Calculated properties

[r²SCAN+rVV10] Ba2MgIn2Sb4 (space group C2/m): principal component of the electric field gradient at the barium site = -2.10 ×10²¹ V/m², Ba quadrupolar asymmetry parameter ηQ = 0.93, magnitude of CQ(Ba) = 12.0 MHz, highest-frequency Ba NQR line = 6.81 MHz, principal component of the electric field gradient at the magnesium site = 0.55 ×10²¹ V/m², Mg quadrupolar asymmetry parameter ηQ = 0.62
[r2SCAN] CaLaAgS3 (calcium lanthanum silver sulfide) (space group No. 62): principal component of the electric field gradient at the lanthanum site = 4.67 ×10²¹ V/m², La quadrupolar asymmetry parameter ηQ = 0.87, magnitude of CQ(La) = 23.2 MHz, highest-frequency La NQR line = 4.57 MHz
[r2SCAN] KTl2MgF5 (space group Immm): principal component of the electric field gradient at the potassium site = 1.64 ×10²¹ V/m², K quadrupolar asymmetry parameter ηQ = 0.34, magnitude of CQ(K) = 2.39 MHz, highest-frequency K NQR line = 1.22 MHz, principal component of the electric field gradient at the thallium site = -5.69 ×10²¹ V/m², Tl quadrupolar asymmetry parameter ηQ = 0.96
[r²SCAN+rVV10] potassium tetrathiophosphate (space group No. 62): principal component of the electric field gradient at the phosphorus site = -0.63 ×10²¹ V/m², P quadrupolar asymmetry parameter ηQ = 0.98
[r2SCAN] Mn-Ni-Zn compound Mn3Ni12Zn (space group No. 123): principal component of the electric field gradient at the zinc site = 0.24 ×10²¹ V/m², Zn quadrupolar asymmetry parameter ηQ = 0.00, magnitude of CQ(Zn) = 0.718 MHz, highest-frequency Zn NQR line = 0.216 MHz
[r2SCAN] AsIr2La2O2P (space group No. 99): principal component of the electric field gradient at the oxygen site = 1.20 ×10²¹ V/m², O quadrupolar asymmetry parameter ηQ = 0.04, magnitude of CQ(O) = 0.746 MHz, highest-frequency O NQR line = 0.224 MHz
[r²SCAN+rVV10] C24H24CuN6O8S2 (space group No. 2): principal component of the electric field gradient at the copper site = -15.7 ×10²¹ V/m², Cu quadrupolar asymmetry parameter ηQ = 0.47, magnitude of CQ(Cu) = 83.5 MHz, highest-frequency Cu NQR line = 43.2 MHz, principal component of the electric field gradient at the sulfur site = -1.79 ×10²¹ V/m², S quadrupolar asymmetry parameter ηQ = 0.69
[r²SCAN+U] BaCoCuO5Y (space group No. 99): principal component of the electric field gradient at the copper site = -8.36 ×10²¹ V/m², Cu quadrupolar asymmetry parameter ηQ = 0.00, magnitude of CQ(Cu) = 44.5 MHz, highest-frequency Cu NQR line = 22.2 MHz, principal component of the electric field gradient at the cobalt site = 18.6 ×10²¹ V/m², Co quadrupolar asymmetry parameter ηQ = 0.00